## Li₂MnBr₆ [P3̄1m]
hybrid DFT (HSE06) results
largest sphere-integrated Mn moment magnitude: 3.57 μB

## Cs₂NbI₄F₂ [I4/mmm]
hybrid DFT (HSE06) results
largest sphere-integrated Nb moment magnitude: 0.40 μB

## CoOCl₂ [Immm]
hybrid DFT (HSE06) results
largest sphere-integrated Co moment magnitude: 2.32 μB
largest sphere-integrated O moment magnitude: 0.57 μB
largest sphere-integrated Cl moment magnitude: 0.21 μB

## CrIrBr₆ [C2]
hybrid DFT (HSE06) results
largest sphere-integrated Cr moment magnitude: 2.92 μB

## Ti₂Fe₅SiB₂ [P4/mbm]
hybrid DFT (HSE06) results
largest sphere-integrated Fe moment magnitude: 2.10 μB

## GaVI₄ [P2/m]
hybrid DFT (HSE06) results
largest sphere-integrated V moment magnitude: 2.61 μB
largest sphere-integrated Ga moment magnitude: 0.28 μB
largest sphere-integrated I moment magnitude: 0.12 μB

## CuCr₂O₅ [C2/c]
hybrid DFT (HSE06) results
largest sphere-integrated Cr moment magnitude: 1.75 μB
largest sphere-integrated Cu moment magnitude: 0.68 μB
largest sphere-integrated O moment magnitude: 0.27 μB

## NiTeO₄ [P2₁/c]
hybrid DFT (HSE06) results
largest sphere-integrated Ni moment magnitude: 1.72 μB